First-principles data

LaTaSbO (P4/nmm, No. 129) was studied in MACE-MPA-0 (machine-learned potential), where its minimum optical phonon frequency ω_min at the Γ point (imaginary modes negative) equals 69.78 cm⁻¹.
Within SOGGA, LaYS2 (R-3m) is found to have a density of electronic states g(E) within roughly 0.2 eV on either side of the Fermi level of 0.512 states/eV per atom, an average Fermi velocity of 6.331 10⁵ m/s, a direction-averaged ω_p of 5.626 eV, a ħω_p,ab of 5.530 eV, a bare c-axis plasma frequency ω_p,c of 5.814 eV and a direction-averaged resistivity scaling figure of merit (ρ_0λ) of 12.21 10⁻¹⁶ Ω m².
A nanosheet of Mn2Ga2Se5 was studied in BEEF-vdW (remark: not the ground state), where its magnetic moment per atom equals 1.08 μ_B/atom.
Within r2SCAN meta-GGA, NaAl(CO3)(OH)2 (Imma) is found to have a ΔE_hull of 0.0 meV/atom, a cohesion energy of 5.09 eV atom⁻¹ and a density of 2.45 g/cc. As measured, it has a density of 2.44 g/cm³ (dawsonite, specific gravity).
Ni5Rh3 (I-4m2, No. 119) was studied in r2SCAN meta-GGA, where its magnetisation μ_0M equals 0.91 T and its spin polarisation at the Fermi level equals -55 %.
Within r²SCAN+U, Rb3K3CoF8 (R-3m, No. 166) is found to have a computed smallest direct gap of 3.71 eV.
Within RPA@r²SCAN, PdNiSi (P4/nmm, No. 129) is found to have an E_f of -0.59 eV atom⁻¹.
Rh2Ir2Si3As (Pc, No. 7) was studied in r2SCAN meta-GGA, where its E_f equals -0.72 eV atom⁻¹.
BaSn2S5 (Pccn, No. 56) was studied in rVV10, where its E_f equals -0.91 eV atom⁻¹.
Within r2SCAN meta-GGA, a chemically disordered alloy of (CoxRh1−x)2Si (x = 0.75) (Pnma, No. 62) is found to have an alloy mixing energy E_mix of 27.2 meV/atom, a ΔH_mix/[x(1 − x)] of 0.217 eV per shared site, a net spin magnetization of 0.47 μ_B/atom, a density of 8.25 g/cc and a volume in excess of the Vegard's law prediction of 1.7 %.
Within r²SCAN + spin-orbit coupling, Nb2Cr3Mn (R-3m, No. 166) is found to have a spin magnetisation of 0.38 T.
A nanosheet of SbTeCl (P3m1, No. 156) (1 layer) was studied in r²SCAN+D3(BJ), where its cleavage energy E_cl equals 0.30 J/m2.